Calculated properties

Crystal; Symmetry; Method; Phonon free energy at 50 K [meV atom⁻¹]; Phonon free energy at 100 K [meV atom⁻¹]; Phonon free energy at 200 K [meV atom⁻¹]; Phonon free energy at 298 K [meV atom⁻¹]; Phonon free energy at 600 K [meV atom⁻¹]; Phonon free energy at 1000 K [meV atom⁻¹]
melilite-type ZnSr2Ge2OS6; -; r2SCAN; 41; 38; 22; -4; -124; -342
BiCa2; I4/mmm; r2SCAN+rVV10; 21; 15; -11; -49; -209; -481
SrGe2P2; R-3m; r2SCAN+rVV10; 32; 29; 11; -18; -149; -382
AuRbBr2Cl2; C2/c; r2SCAN+rVV10; 21; 13; -16; -57; -227; -511